Computed values

RbAg₂Br₂Cl (P2₁/m, monoclinic)
functional: r2SCAN+rVV10
energy above hull (E_hull): 47 meV/atom
cohesive energy: 2.91 eV/atom
density: 4.76 g/cm³

RbCuO2 (Cmcm)
functional: perturbation theory (r2SCAN+U)
high-frequency dielectric constant used as input to AMSET: 3.6

Sr₈Sb₄OF₂ (I4/mmm, tetragonal), p-type transport
functional: r2SCAN + spin-orbit coupling
maximum S²σ/τ at room temperature for abs(S) ≥ 100 μV/K: 3.2 ×10¹⁰ W/(m K² s)
maximum S²σ/τ at 600 K for abs(S) ≥ 100 μV/K: 9.2 ×10¹⁰ W/(m K² s)
maximum S²σ/τ at 900 K for abs(S) ≥ 100 μV/K: 20 ×10¹⁰ W/(m K² s)

PrNi₂Sb₂ (P4/nmm, tetragonal)
functional: r2SCAN
Re εr at 633 nm wavelength: 0.14
absorptive part ε2 of the complex permittivity for 633 nm light: 19

AgHI (C2/m, monoclinic)
functional: HSE06
calculated energy gap: 3.25 eV

Fe₂Au₆Ag (C2/m, monoclinic)
functional: r2SCAN+SOC
magnetization M: 0.76 μB per atom

CdSbP (C2, monoclinic)
functional: HSE06 + spin-orbit coupling
undoped electrical conductivity over relaxation time at 600 K: 0.0081 ×10¹⁸ per Ω m s
undoped electrical conductivity over relaxation time at 900 K: 0.14 ×10¹⁸ per Ω m s

LaRh₂B₂C (I4/mmm, tetragonal), (1 0 1) surface plane, outermost layer a half layer of La, subsurface Rh
functional: r2SCAN
surface energy: 1.88 J m⁻²

C12H13CuN3O6 (P-1)
functional: r2SCAN+rVV10
mean Bader charge on nitrogen atoms: -0.59 e
mean Bader charge on hydrogen atoms: 0.26 e
mean Bader charge on copper atoms: 1.19 e
mean Bader charge on carbon atoms: 0.22 e
mean Bader charge on oxygen atoms: -0.91 e

SiO₂/Si (100), graded model
functional: r2SCAN+rVV10
remark: not checked against measurements
clamped-ion relative permittivity of the film in the thickness direction: 2.07

SrZrO₃ (R3̄c, rhombohedral)
functional: r2SCAN
mh* (ab plane): 2.5 mₑ
effective mass of holes in the c direction: 4.1 mₑ

Na3TbBi2Se6 (C2/m)
functional: r2SCAN+rVV10
ΔEf: -1.24 eV/atom